DFT results

Task: estimate the r²SCAN result for ordered Ba1.5Ca0.5Zn [P4/mmm, no. 123].
Answer: magnitude of CQ(Zn) 1.56 MHz and highest-frequency Zn NQR line 0.469 MHz

Task: estimate the r²SCAN+rVV10 result for CdAg2SiS4 [Pmn21, no. 31].
Answer: E_f -0.6 eV per atom

Task: estimate the r²SCAN result for Pd5Ni [P4/mmm, no. 123].
Answer: Ni local moment 1.11 μ_B

Task: estimate the HSE06 + SOC result for ZnZr [Pm-3m, no. 221].
Answer: intrinsic carrier concentration at 300 K 3.3e+20 cm^-3, intrinsic carrier concentration at 600 K 4.1e+20 cm^-3 and intrinsic carrier concentration at 900 K 5.8e+20 cm^-3

Task: estimate the PET-OMAD-S (machine-learned potential) result for SnPb2Se3 [P-3m1, no. 164] (remark: without LO-TO splitting).
Answer: highest Γ-point phonon frequency 142 cm-1

Q: What does HSE give for ScHf4N5 [I4/m]?
A: The calculated bandgap is 0.0 eV.

Task: estimate the HSE result for ordered BeGeP1.5Sb0.5 [C2, no. 5].
Answer: calculated bandgap 1.0 eV

Q: What does r²SCAN give for ZnAu2La [Pnma, no. 62]?
A: The DOS at EF is 0.44 per eV per atom.

Task: estimate the r²SCAN result for AgPdRhO4 [Imma].
Answer: B/G 4.88, longitudinal sound velocity 5.34 km/s, shear sound velocity 2.14 km/s, mean sound speed 2.43 km/s, θ_Debye 313 K and minimum lattice thermal conductivity κ_min 1.0 W/m·K

Task: estimate the HSE result for a random alloy of Cu0.75Ag0.25AlSe2 [I-42d].
Answer: calculated bandgap 2.2 eV

Task: estimate the r²SCAN result for SnCu3S4 [P-43m, no. 215].
Answer: compression modulus 81 GPa

Q: What does GGA-PBEsol give for ZnPd2Mg2 [Immm, no. 71]?
A: The mean density of states in a window of roughly ±0.2 eV centred on EF is 0.304 states/eV per atom, the G_VRH is 33.70 GPa, the polycrystalline Young's modulus (Hill) is 90.21 GPa, the ν (Hill average) is 0.339, the aggregate compressional wave velocity VP is 4.635 km/s and the shear sound speed (polycrystalline) is 2.290 km/s.